Compound & Space group & System & Functional & Remark & Result \\
\hline
cubic CsRbHgTe & F-43m & - & DFT-PBEsol & - & calculated largest gap near E_F 1.853 eV; calculated HOMO-LUMO gap 1.853 eV \\
monoclinic Na3LiTh2Te6 & C2/m & - & r2SCAN+rVV10 shifted to the HSE06 gap & - & refractive index at 589 nm normal to the ab plane 2.82; refractive index for 589 nm light polarised parallel to the b-axis 3.06; refractive index n_a at 589 nm 3.06 \\
tetragonal Mn2RuGaN & P4/mmm & - & PBEsol+SOC & - & calculated energy gap 0.0 eV \\
orthorhombic ZnAlCrO4 & Imma & (0 0 1) facet & r2SCAN+U & - & surface ionisation energy 5.9 eV \\
cubic YCr2Al20 & Fd-3m & - & DFT-r2SCAN & - & mean phonon frequency ⟨ω⟩ for Y atoms 126 cm-1; mean phonon frequency ⟨ω⟩ for Cr atoms 231 cm-1; mean phonon frequency ⟨ω⟩ for Al atoms 244 cm-1 \\
trigonal V4Zn2CN & P-3m1 & - & DFT-r2SCAN & - & shear modulus μ 118 GPa; tensile modulus 288 GPa; Poisson ratio (ν) 0.22; density 6.40 g cm⁻³; bulk modulus under hydrostatic loading 170 GPa; A^U 0.07 \\
anhydrite (anhydrous calcium sulfate) & - & p-type transport & r2SCAN + SOC & - & maximum PF/τ at 300 K 16 ×10¹⁰ W/(m K² s); maximum PF/τ at 600 K 31 ×10¹⁰ W/(m K² s); maximum PF/τ at 900 K 37 ×10¹⁰ W/(m K² s) \\
Sm-type holmium & - & - & DFT-r2SCAN & - & wavelength of the reflectance dip 540 nm; dip reflectivity R_dip 53 % \\
monoclinic Ca7Sc16RhSe32 & C2/m & - & DFT-r2SCAN & - & magnetization M 0.0 μB per atom \\
rhombohedral RhTe6Br3 & R-3c & I_Br, 1 out of 12 & r2SCAN+D3(BJ) & - & ΔE_sub 0.3 eV \\
triclinic V6GaAl2 & P-1 & - & DFT-r2SCAN & - & electronic density of states at the Fermi level N(E_F) 0.79 per eV per atom \\
YNiZn4 & F-43m & - & r2SCAN+rVV10 & - & density of states within about 0.2 eV of the Fermi energy 0.629 states/eV per atom \\
tetragonal MnAg3Se4 & I-42m & Fe_Mn, 1 out of 4 & PBEsol+DMFT & - & maximum long-time d-shell magnetic moment in the paramagnetic phase 3.328 μB; max. instantaneous d moment 3.591 μB \\
rock-salt magnesium monoxide & - & (Na_Mg + V_Mg) complex & DFT-r2SCAN & - & (0/+) level relative to the valence band maximum -0.08 eV; (−/0) level relative to the valence band maximum 0.22 eV; (2−/−) level relative to the valence band maximum 0.70 eV; (3−/2−) level relative to the valence band maximum 1.24 eV \\
LiTlHPO3 & C2 & - & r2SCAN and r2SCAN+rVV10 & - & n (E ∥ b) 1.810; refractive index for light polarized at θ = 64° from z and φ = 0° from x 1.829; refractive index for light polarized at θ = 26° from z and φ = 180° from x 1.858 \\
rhombohedral KAlSbH & R3m & +2% (0001) biaxial strain & PBEsol+D4 & - & cell volume per atom 26 Å^3/atom \\
triclinic CdCl6 & P-1 & - & r2SCAN+rVV10 & - & formation energy relative to the convex hull 54 meV/atom; cohesive energy of the solid 1.99 eV/atom; density 2.98 g cm⁻³ \\
tetragonal Ti2Pt2Ag & P4/mbm & - & DFT-r2SCAN & - & m(Ti) 0.17 μB \\
orthorhombic SrNi2Si2 & Fddd & - & DFT-r2SCAN & - & absolute value of eQV_zz/h at the nickel nucleus 3.02 MHz; highest nuclear quadrupole resonance frequency of nickel 1.52 MHz; V_zz(Si) 5.31 ×10²¹ V/m²; quadrupole asymmetry parameter for silicon 0.38 \\
tetragonal Hf2ZrPt4Sb4 & I-42m & - & HSE06 + SOC & - & undoped Seebeck coefficient α at 900 K (scattering rate ∝ DOS) -64 uV/K \\
orthorhombic Ca3SiO & Pnma & (1 0 0) facet, Ca-terminated, with CaSiO beneath, from the bulk band edges & DFT-HSE06 & The ionisation energy lies outside the usual range, so it may be wrong & surface ionisation energy 1.8 eV \\
orthorhombic HfSnO4 & Cmmm & temperature: 300, mass of: Hf, mass: 118.7 & Boltzmann equation in r2SCAN, with Hf's mass set to 118.7 & - & coherence fraction κ_C/(κ_P + κ_C) at 300 K from r2SCAN BTE calculations with one element's mass modified 0.99 %; 4-phonon to total scattering rate ratio τ_4ph⁻¹/τ_tot⁻¹ for heat-carrying modes with one element's mass rescaled (phonon BTE, r2SCAN, 300 K) 3.5 %; phonon mean free path at 50% cumulative lattice thermal conductivity at 300 K (BTE, r2SCAN, one element's mass changed) 74.8 nm; r2SCAN phonon thermal conductivity in the a direction at 300 K from Boltzmann transport theory with one element's mass artificially altered 28.78 W/mK; b-axis lattice thermal conductivity at 300 K (BTE, r2SCAN) with the atomic mass of one element changed 28.82 W/mK; r²SCAN Boltzmann transport lattice thermal conductivity κ_lat along c at 300 K with an artificial mass for one element 47.81 W/mK \\
L12 Fe3Ni & Pm-3m & - & DFT-r2SCAN & - & magnetization M 2.3 μB per atom \\
orthorhombic ZrRhGe & Pnma & - & DFT-r2SCAN & - & ħΩ_p 3.1 eV; rms Fermi velocity 0.32 ×10⁶ m/s; electronic density of states N(E_F) for both spin directions 0.60 per eV per atom; electron-phonon coupling parameter λ_ep 0.62; transport electron-phonon coupling constant 0.65; phonon energy at which the cumulative transport electron-phonon coupling reaches half its total 16 meV \\
orthorhombic Mg2RuIn & Imm2 & - & DFT-r2SCAN & - & elastic constant C11 144 GPa; elastic constant C12 72.3 GPa; elastic constant C13 85.3 GPa; elastic constant C22 176 GPa; elastic constant C23 2.0 GPa; elastic constant C33 171 GPa \\
orthorhombic CaNiSn4 & Cmcm & - & DFT-r2SCAN & - & V_zz(Ca) -1.16 ×10²¹ V/m²; quadrupole asymmetry parameter for calcium 1; absolute value of eQV_zz/h at the calcium nucleus 1.15 MHz; highest nuclear quadrupole resonance frequency of calcium 0.220 MHz; V_zz(Ni) 0.79 ×10²¹ V/m²; quadrupole asymmetry parameter for nickel 0.12 \\
Y2Ti2Ge2C & I4/mmm & - & DFT-r2SCAN & - & number of electrons in occupied 4d states per Y atom 2.1; DOS-weighted average of E − E_F over occupied Y 4d states -2.59 eV; number of electrons in occupied 3d states per Ti atom 2.8; DOS-weighted average of E − E_F over occupied Ti 3d states -2.49 eV; number of electrons in occupied 4s states per Ge atom 1.4; DOS-weighted average of E − E_F over occupied Ge 4s states -8.86 eV \\
tetragonal SrMg9Ir2 & I41/amd & - & DFT-r2SCAN & metallic, and in good metals electrons carry most of the heat & ratio of bulk to shear moduli (K/G) 1.82; longitudinal sound velocity v_L 4.53 km/s; transverse sound velocity 2.55 km/s; Debye sound velocity v_D 2.84 km/s; Debye temperature T_D 304 K; glass limit of κ_lat 0.69 W/mK \\
tetragonal W5Mo3 & P4/mmm & - & DFT-r2SCAN & - & Drude plasma frequency 7.14 eV; root mean square (RMS) electron velocity on the Fermi surface 8.56 ×10⁵ m/s; bulk resistivity × electron mean free path 8.92 ×10⁻¹⁶ Ω m²; lowest plasma frequency ω_p 7.01 eV; largest principal value of ω_p 7.20 eV; product of resistivity and electron mean free path along the most favourable axis 8.77 ×10⁻¹⁶ Ω m² \\
orthorhombic BaLaGa3O7 & Cmm2 & - & DFT-r2SCAN & - & formation energy per atom -2.7 eV/atom \\
Se(10-10) grown on tetragonal BaTiO3(110) & - & - & r2SCAN+rVV10 & - & work of interfacial separation 0.32 J/m2; shortest nearest-neighbor distance across the interface 2.57 angstrom; interfacial dipole shift -0.03 eV \\
cubic La(111) grown on Nb2C(201) & - & - & r2SCAN+rVV10 & - & work of interfacial separation 3.18 J/m2; shortest nearest-neighbor distance across the interface 2.59 angstrom; contact potential difference V_CPD -0.478 eV \\